Within r2SCAN+U, monoclinic Fe₁₁CaO₁₆ in No. 8 is found to have a calculated density of 4.79 g cm⁻³ and an energy above the lowest-energy combination of other phases of 43 meV per atom.